BeHg$_{4}$Se$_{2}$Te$_{3}$ in R3m by DFT-PBEsol → cell volume V (hexagonal axes, 30 atoms) 897.8 Å³
strontium tin fluoride (SrSnF$_{6}$) in P4$_{2}$/m by rev-vdW-DF2 → cell volume V 237.3 Å³, number of formula units Z 2, volume per atom 14.83 Å³